Q: What does r2SCAN with HSE06 band edges give for substitutional Pm on the Sr site in SrGaTaO5 (C2/c) (remark: further charges may be stable; 4f levels left out)?
A: The (0/+) thermodynamic transition level above the valence band edge is 4.79 eV and the (0/+) thermodynamic transition level below the conduction band edge is 0.43 eV.

Task: estimate the HSE06 hybrid DFT result for the (101) surface of In2SnTe (I-42d) (ending in half a plane of In over Te, from the bulk band edges).
Answer: CBM depth below vacuum 4.59 eV